Calculations on hexagonal TiTaNb4N6 in P-6m2 with DFT-LDA yield a unit cell volume of 123.0 Å³ and a number of formula units Z of 1. With r2SCAN meta-GGA, we obtain for cubic MgNi4Ga3 in Im-3m a unit-cell volume of 195.0 Å³, a number of atoms in the cell of 16 and a volume per atom of 12.19 Å³. With MS-PBEl, we obtain for orthorhombic WNi in Pmma a unit cell volume (Z = 2) of 51.86 Å³ and a volume per atom of 12.96 Å³. With vdW-DF2, we obtain for Sn5Pb2Si3 in Imm2 a unit-cell volume of 708.6 Å³ and a number of formula units Z of 2. Calculations on tetragonal Ni6SiSb in P4/mmm with DFT (PBEsol) yield a unit cell volume (Z = 1) of 91.32 Å³. With r2SCAN meta-GGA, we obtain for NaLiTi2H2F12 in C2/c a conventional cell volume of 968.4 Å³ and a number of atoms in the cell of 72. With SevenNet-l3i5 (machine-learned potential), we obtain for monoclinic Fe6InGa3Al2 in Cm (remark: doubtful: it relaxed to a cell whose proportions differ from the given one's by over 8%) a unit cell volume of 316.1 Å³, a number of formula units Z of 2 and a volume per atom of 13.17 Å³. Calculations on orthorhombic NaMg2F5 in Cmmm with r2SCAN meta-GGA yield a conventional cell volume of 187.2 Å³ and a number of atoms in the cell of 16. With r2SCAN+rVV10, we obtain for cubic In3AlP4 in P-43m a unit cell volume of 192.7 Å³ and a number of formula units Z of 1. With SevenNet-l3i5 (machine-learned potential), we obtain for monoclinic ordered Hf0.5Ti0.5O2 in C2/m a volume of the unit cell of 323.2 Å³, a number of atoms in the cell of 24 and a volume per atom of 13.47 Å³. With r2SCAN meta-GGA, we obtain for hexagonal Fe3Ge2 in P-6m2 a cell volume V (Z = 1) of 68.75 Å³. With optB86b-vdW, we obtain for Ge2Sb2Se5 in P-3m1 a unit cell volume (Z = 1) of 227.8 Å³.